Crystal; Space group; Method; Remark; Result
SrPdPt2Ge2; #164; r²SCAN; metallic, and in good metals electrons carry most of the heat; "ratio of bulk modulus to shear modulus 2.74; longitudinal wave speed c_L 3.84 km s⁻¹; transverse sound velocity 1.90 km s⁻¹; Debye velocity 2.14 km s⁻¹; θ_D 237 K; minimum lattice thermal conductivity κ_min 0.59 W/(m K)"
LaScO3/Ba0.5Ca0.5SnO3 on LaScO3(001); -; a dielectric-dependent hybrid with spin–orbit coupling; this method failed a lab check: barrier for electrons; conduction-band edge of Ba0.5Ca0.5SnO3 above that of LaScO3 -2.882 eV
Ca3Mn2Si4O14; #15; r2SCAN+U; -; net spin moment 0.3 Bohr magnetons per atom
Hf4BSe5; #12; r²SCAN; -; computed band gap E_g 0.0 eV